1. monoclinic ordered Cu₃Ga₀.₅Al₁.₅ (P2₁/m): DFT-r2SCAN electrons per atom (filled shells, Al 3p) 2.6, band centre from the Fermi level (filled shells, Al 3p) -4.45 eV
2. orthorhombic CuInZrSe₂S (Cmcm): DFT-r2SCAN electrons per atom (filled shells, Cu 3d) 9.7, band centre from the valence band top (filled shells, Cu 3d) -2.72 eV, electrons per atom (filled shells, In 5s) 1.8, band centre from the valence band top (filled shells, In 5s) -3.47 eV, electrons per atom (filled shells, In 5p) 1.0, electrons per atom (filled shells, Zr 4d) 2.8
3. hexagonal Hf₃PdCu₂Al₃ (P6̄2m): DFT-r2SCAN electrons per atom (filled shells, Hf 5d) 3.1, band centre from the Fermi level (filled shells, Hf 5d) -2.13 eV, electrons per atom (filled shells, Pd 4d) 9.2, band centre from the Fermi level (filled shells, Pd 4d) -4.42 eV, electrons per atom (filled shells, Cu 3d) 9.6, band centre from the Fermi level (filled shells, Cu 3d) -3.65 eV
4. tetragonal LaPtGe₃ (I4mm): DFT-r2SCAN electrons per atom (filled shells, La 5d) 2.0, band centre from the Fermi level (filled shells, La 5d) -3.42 eV, electrons per atom (filled shells, La 4f) 0.2, band centre from the Fermi level (filled shells, La 4f) -1.72 eV, electrons per atom (filled shells, Pt 5d) 8.9, band centre from the Fermi level (filled shells, Pt 5d) -4.35 eV
5. HfTiCSe (R3m): DFT-r2SCAN electrons per atom (filled shells, Hf 5d) 3.0, electrons per atom (filled shells, Ti 3d) 2.9, band centre from the Fermi level (filled shells, Ti 3d) -2.84 eV, electrons per atom (filled shells, C 2p) 3.4, band centre from the Fermi level (filled shells, C 2p) -3.93 eV, electrons per atom (filled shells, Se 4p) 4.5
6. tetragonal La₂NiGa₄Sn₂ (I4/mmm): DFT-r2SCAN electrons per atom (filled shells, Ga 4s) 1.2, band centre from the Fermi level (filled shells, Ga 4s) -6.05 eV, electrons per atom (filled shells, Ga 4p) 1.9, band centre from the Fermi level (filled shells, Ga 4p) -3.08 eV, electrons per atom (filled shells, Sn 5s) 1.3, band centre from the Fermi level (filled shells, Sn 5s) -7.58 eV
7. orthorhombic MnFeGe (Pnma): DFT-r2SCAN electrons per atom (filled shells, Mn 3d) 5.7, band centre from the Fermi level (filled shells, Mn 3d) -2.79 eV, electrons per atom (filled shells, Fe 3d) 6.9, band centre from the Fermi level (filled shells, Fe 3d) -2.55 eV, electrons per atom (filled shells, Ge 4s) 1.5, band centre from the Fermi level (filled shells, Ge 4s) -9.90 eV
8. monoclinic Pt₂GaGe (P2₁/m): DFT-r2SCAN electrons per atom (filled shells, Pt 5d) 8.9, band centre from the Fermi level (filled shells, Pt 5d) -3.98 eV, electrons per atom (filled shells, Ga 4s) 1.2, band centre from the Fermi level (filled shells, Ga 4s) -7.07 eV, electrons per atom (filled shells, Ga 4p) 2.1, band centre from the Fermi level (filled shells, Ga 4p) -4.11 eV
9. La3PuO7 (Cmcm): r2SCAN+U electrons per atom (filled shells, Pu 5f) 4.6, band centre from the valence band top (filled shells, Pu 5f) -1.66 eV, electrons per atom (filled shells, O 2p) 4.7, band centre from the valence band top (filled shells, O 2p) -2.10 eV
10. Sc4CoAs (Pnma): DFT-r2SCAN electrons per atom (filled shells, As 4p) 4.1, band centre from the Fermi level (filled shells, As 4p) -3.52 eV
11. tetragonal La₄Ga₂N (I4/mmm): DFT-r2SCAN electrons per atom (filled shells, Ga 4p) 2.2, band centre from the Fermi level (filled shells, Ga 4p) -1.02 eV, electrons per atom (filled shells, N 2p) 3.9, band centre from the Fermi level (filled shells, N 2p) -3.00 eV
12. tetragonal Ca₂NbNi₃As₄ (P4̄m2): DFT-r2SCAN electrons per atom (filled shells, Nb 4d) 4.6, band centre from the Fermi level (filled shells, Nb 4d) -2.53 eV, electrons per atom (filled shells, Ni 3d) 8.9, band centre from the Fermi level (filled shells, Ni 3d) -2.09 eV, electrons per atom (filled shells, As 4s) 1.7, band centre from the Fermi level (filled shells, As 4s) -11.86 eV
13. orthorhombic Eu₂InSbO₇ (Imma): DFT-r2SCAN electrons per atom (filled shells, O 2p) 4.9, band centre from the valence band top (filled shells, O 2p) -2.54 eV
14. C5H4BF3N2O3 (Pca21): r2SCAN+rVV10 electrons per atom (filled shells, O 2p) 4.4, band centre from the valence band top (filled shells, O 2p) -2.46 eV, electrons per atom (filled shells, N 2p) 2.3, band centre from the valence band top (filled shells, N 2p) -6.40 eV, electrons per atom (filled shells, F 2p) 5.6, band centre from the valence band top (filled shells, F 2p) -2.98 eV
15. rhombohedral La₈P₃NSe₄ (R3̄m): r2SCAN+rVV10 electrons per atom (filled shells, N 2p) 4.0, band centre from the Fermi level (filled shells, N 2p) -2.61 eV, electrons per atom (filled shells, Se 4p) 4.5, band centre from the Fermi level (filled shells, Se 4p) -3.96 eV
16. Yb2AmTaO6 (P21/c): DFT-r2SCAN electrons per atom (filled shells, Am 5f) 6.6, band centre from the Fermi level (filled shells, Am 5f) -0.72 eV, electrons per atom (filled shells, Ta 5d) 2.4, band centre from the Fermi level (filled shells, Ta 5d) -6.91 eV, electrons per atom (filled shells, O 2p) 4.9, band centre from the Fermi level (filled shells, O 2p) -5.52 eV